First-principles data

Compound  Symmetry  System  Functional  Result
PtCoAl  Pnma, orthorhombic  -  DFT (r2SCAN)  net magnetization 0.56 μB/atom
Ti<sub>3</sub>Cu<sub>4</sub>  I4/mmm, tetragonal  under biaxial strain of +2% in the (001) plane  DFT (PBEsol)  softest optical mode frequency at q = 0 (negative if unstable) 112.1 cm^-1
B19 WIr  Pmma, orthorhombic  -  DFT (r2SCAN)  real part of the dielectric constant at a wavelength of 633 nm 10; ε″(633 nm) 19
Sr<sub>3</sub>TeS<sub>2</sub>  Immm, orthorhombic  -  r²SCAN+rVV10  electron density-of-states effective mass 0.84 mₑ; CB effective density of states at 300 K 1.9e+19 cm^-3; energy difference between the first and second conduction bands 0.52 eV; hole effective mass 0.57 mₑ; valence band DOS mass 0.73 mₑ; valence-band effective DOS at 300 K 1.6e+19 cm^-3
LiF(100) on KTaO<sub>3</sub>(100)  -  -  r²SCAN+rVV10  separation work 0.380 J m⁻²; shortest film–substrate distance 1.96 Å; interface dipole potential 0.999 eV
Ga6Se5S4  Pmmn  -  HSE06+D3  calculated direct band gap 2.08 eV; calculated E<sub>gap</sub> with SO coupling 1.83 eV; theoretical density 4.49 g cm⁻³; E<sub>hull</sub> (compound itself excluded from the hull) 52 meV per atom
CaY2Pt  Cmcm  -  DFT (r2SCAN)  occupation n_4d per Y atom 2.1; occupied Y 4d band centre relative to E<sub>F</sub> -1.64 eV; occupation n_5d per Pt atom 9.1; occupied Pt 5d band centre relative to E<sub>F</sub> -3.61 eV
BaSn  Cmcm, orthorhombic  -  DFT (r2SCAN)  calculated band gap 0.00 eV